Computed values

Task: estimate the DFT (r2SCAN) result for Ca3Ir3Zn (Cmcm).
Answer: states at the Fermi level 0.46 per eV per atom

Task: estimate the DFT (r2SCAN) result for Ti6NS2 (C2/m).
Answer: width of hyperbolic range 0.00 eV and mean interband ε2 from 800 to 2500 nm 46

Task: estimate the AM05 result for Zr4CN3 (Amm2).
Answer: volume 12.4 Å³/atom

Task: estimate the r2SCAN-L result for BaLaPd2P2 (C2/m).
Answer: density of states within about 0.4 eV of the Fermi level 0.298 states/eV per atom

Q: What does hybrid DFT (HSE06) give for Rb2NpO4 (I4/mmm)?
A: The calculated band gap is 3.47 eV.

Q: What does MACE-MPA-0 (machine-learned potential) give for a (11-20)-oriented Hf3NbAl2C2 surface (P3m1) (4.8 Å film)?
A: The surface energy is 2.13 J/m2.

Q: What does DFT (r2SCAN) give for PbTcO3 (Fd-3m)?
A: The volume is 13.9 Å³/atom.

Task: estimate the r2SCAN+rVV10 result for Hg3AsI3 (Pm).
Answer: electron mass (along b) 0.049 m_e, electron mass (at 8° from c) 0.13 m_e and electron mass (at 8° from the normal to the bc plane) 0.26 m_e